Computed values

Compound & Symmetry & System & Method & Remark & Result & lab value \\
\hline
rhombohedral LaO$_{12}$Sb$_{5}$ & No. 166 & S$_{\mathrm{O}}$ defect, Wyckoff site 18h, x = 0.13, y = 0.87, z = 0.72 & r2SCAN with HSE06 band edges & further charges may be stable & ZPL of the conduction-band-to-defect transition (initial charge state +1) 3.59 eV; Franck–Condon shift for electron capture at charge +1 0.95 eV; mean phonon energy E$_{ph}$ for capture of an electron by the +1 charge state 45 meV; lower limit of the Huang-Rhys parameter for electron capture at q = +1 21.0; luminescence band maximum for radiative capture of an electron by the defect with charge +1 2.64 eV & - \\
hexagonal AlC$_{2}$MgV$_{4}$ & No. 187 & - & r2SCAN meta-GGA & - & worst-axis resistivity scaling figure of merit ρ$_{0}$ × λ 35.7 ×10⁻¹⁶ Ω m² & - \\
trigonal germanium(IV) oxide & No. 162 & - & HSE06 hybrid DFT & - & computed VBM–CBM gap 3.13 eV & GeO2 (rutile, P42/mnm): optical gap = 5.35 eV (direct-allowed transition) \\
monoclinic BBiNi$_{2}$O$_{10}$P$_{2}$ & No. 11 & - & r2SCAN+U & - & energy above the convex hull 0.0 meV atom⁻¹; calculated density 5.39 g/cm³; formation energy with SOC -2.103 eV per atom & BBiNi2O10P2 (phase not stated): density = 5.37 g/cm³ (single crystal, calculated from X-ray cell) \\
Na3LiWO5 & P-1 & - & r2SCAN meta-GGA & - & G 46.7 GPa; Young's modulus E 114 GPa; lateral contraction ratio ν 0.22; calculated density 4.98 g/cm³; inverse volume compressibility 61.2 GPa; universal anisotropy 1.2 & - \\
AgAu3In & P-1 & on the lattice of AgCu3In & GGA-PBEsol & - & computed VBM–CBM gap 0.00 eV & - \\
4H-SiC & P63mc & N on C's site next to N on C's site & HSE06 hybrid DFT & shallow levels aren't counted & max. stable charge state 2 e; lowest stable charge state q$_{min}$ 0 e & - \\
orthorhombic BiIO$_{4}$ & No. 29 & P$_{\mathrm{O}}$ defect (site 2 of 4), substituted fraction x = 1/16 & B3PW91 & doubtful & computed widest gap in the density of states around E$_{F}$ 1.361 eV & undoped BiIO4 (orthorhombic, Pca21): optical gap = 3.13 eV (powder, 298 K, indirect, UV-vis diffuse reflectance) \\
triclinic F$_{13}$Ge$_{2}$Sc$_{2}$Se & No. 2 & - & HSE06 hybrid DFT & - & computed VBM–CBM gap 3.04 eV & - \\
monoclinic Br$_{4}$O$_{3}$Tc$_{2}$ & No. 12 & - & r2SCAN+rVV10 & - & Tc 4d projected DOS at the Fermi level (states/eV per Tc atom) 0.28; O 2p projected DOS at the Fermi level (states/eV per O atom) 0.11; Br 4p projected DOS at the Fermi level (states/eV per Br atom) 0.020 & - \\
rhombohedral sodium indate & No. 166 & - & DFT-LDA & - & cell volume per atom 11.9 Å3/atom & - \\
tetragonal Al$_{2}$MoO$_{6}$ & No. 136 & - & r2SCAN meta-GGA & - & root-mean-square displacement of Al along one axis at 0 K 0.044 Å; root-mean-square displacement of Mo along one axis at 0 K 0.031 Å; root-mean-square displacement of O along one axis at 0 K 0.051 Å & - \\
Sr3CuRhO6 & C2/c & - & r2SCAN meta-GGA & - & effective density of states at the valence band edge at room temperature 1.7e+20 per cm³; VB1–VB2 splitting in the spin channel of the VBM 0.02 eV; energy separation between the spin-up and spin-down valence-band maxima 0.21 eV & - \\
monoclinic AlO$_{9}$V$_{3}$ & No. 15 & Mg$_{\mathrm{Al}}$ defect & DD-RSH-CAM & - & (+/0) donor level above the valence band 1.37 eV; (+/0) donor level below the conduction band 4.39 eV; (0/−) acceptor level above the valence band 2.25 eV; (0/−) acceptor level below the conduction band 3.50 eV & - \\
orthorhombic Ag$_{2}$AuPS$_{4}$ & No. 42 & - & r2SCAN meta-GGA & - & E$_{form}$ -0.18 eV per atom & - \\
tetragonal Bi$_{5}$In$_{5}$Pb$_{2}$Ta$_{3}$ & No. 129 & - & r2SCAN meta-GGA & - & calculated density 9.68 g/cm³; ΔE vs. competing phases 98 meV atom⁻¹; atomization energy per atom 3.49 eV per atom; total density of states (TDOS) at E$_{F}$ 0.47 per eV per atom & - \\
trigonal Fe$_{2}$O$_{9}$OsSr$_{3}$ & No. 164 & - & HSE06 hybrid DFT & - & computed minimum direct energy gap 1.07 eV & - \\
rhombohedral InMg$_{3}$Ni$_{8}$ & No. 160 & - & r2SCAN meta-GGA & - & average atomic basin volume of magnesium from Bader analysis 5.6 Å3; average atomic basin volume of nickel from Bader analysis 15.2 Å3; average atomic basin volume of indium from Bader analysis 17.6 Å3 & - \\
Fe2IrAl & F-43m & - & r2SCAN meta-GGA & - & Bader partial charge averaged over Fe sites 0.20 e; Bader partial charge averaged over Ir sites -2.43 e; Bader partial charge averaged over Al sites 2.04 e & - \\
Hf3Ta3W2C8 & P2/m & - & MACE-MPA-0 (machine-learned potential) & - & bulk modulus B 343 GPa & - \\
NiAu2Ag & Cm & - & MACE-MPA-0 (machine-learned potential) & - & cell volume per atom 16.3 Å3/atom & - \\
Ru2CrGe & Fm-3m & 99Ru Mössbauer spectrum & r2SCAN meta-GGA & - & isomer shift at Ru nuclei with respect to a metallic Ru absorber -0.43 mm/s; e²qQ for Ru -0.01 mm/s; V$_{zz}$(Ru) -0.183 ×10²¹ V/m²; ruthenium electric field gradient (EFG) asymmetry parameter 0.25 & - \\
tetragonal AgMnNNi$_{2}$ & No. 123 & - & r2SCAN meta-GGA & - & CIELAB lightness L* 75; a* value 6; b* (CIELAB color) 7; CIELAB chroma C* 9 & - \\
Y4Al2O9 & P21/c & - & r2SCAN meta-GGA & - & G 70 GPa; Young's modulus E 181 GPa & - \\
orthorhombic AlSe$_{3}$Y & No. 62 & - & r2SCAN meta-GGA & - & computed VBM–CBM gap 1.01 eV & - \\
monoclinic AuS$_{2}$Sc$_{4}$Se & No. 10 & - & r2SCAN meta-GGA & - & cell volume per atom 19.3 Å3/atom & - \\
orthorhombic Ga$_{3}$IrSc$_{2}$ & No. 69 & - & r2SCAN meta-GGA & - & Bader partial charge averaged over Sc sites 1.57 e; Bader partial charge averaged over Ir sites -1.82 e; Bader partial charge averaged over Ga sites -0.44 e & - \\
triclinic C$_{6}$H$_{5}$BrN$_{2}$ & No. 2 & - & DFT-LDA & - & cell volume per atom 11.3 Å3/atom & - \\
tetragonal AlNiRuTi & No. 99 & - & MACE-MPA-0 (machine-learned potential) & - & lowest ω$_{opt}$(Γ) (< 0 if imaginary) 150.5 cm^-1 & - \\
orthorhombic Ba$_{2}$CdS$_{3}$ & No. 62 & - & r2SCAN meta-GGA & - & E$_{form}$ -1.91 eV per atom & - \\
orthorhombic MnSSe$_{4}$Zn$_{4}$ & No. 44 & - & r2SCAN meta-GGA & without LO-TO splitting & ω$_{max}$(Γ) 300 cm^-1 & - \\
trigonal CoMn$_{2}$Pt$_{5}$ & No. 156 & +3% biaxial strain parallel to (0001) & MACE-MPA-0 (machine-learned potential) & - & cell volume per atom 15.3 Å3/atom & - \\